Computed values

lanthanum zinc germanide (La6Zn5Ge) in #65 was studied in DFT-r2SCAN, where its E_hull equals 40 meV atom⁻¹, its cohesive energy (E_coh) equals 3.32 eV per atom, its N(EF) equals 0.93 per eV per atom, its γ_bare equals 26.2 mJ/(mol K²) and its density ρ equals 6.44 g/cm^3.

SrPt6Ga4 in P-6m2 was studied in DFT-r2SCAN, where its E_hull equals 7 meV atom⁻¹, its cohesive energy (E_coh) equals 5.09 eV per atom, its N(EF) equals 0.35 per eV per atom, its γ_bare equals 9.1 mJ/(mol K²), its density ρ equals 13.87 g/cm^3 and its heat of formation with spin-orbit effects included equals -0.758 eV per atom.

the La-Pd-Al compound La2PdAl in #123 was studied in PBEsol+DMFT, where its Sommerfeld coefficient equals 8.944 mJ/(mol K²).

Within DFT-r2SCAN, barium platinum arsenide (BaPt3As3) in #223 is found to have an E_hull of 129 meV atom⁻¹, a cohesive energy (E_coh) of 4.64 eV per atom, a N(EF) of 0.65 per eV per atom, a γ_bare of 10.78 mJ/(mol K²), a density ρ of 9.63 g/cm^3 and a heat of formation with spin-orbit effects included of -0.660 eV per atom.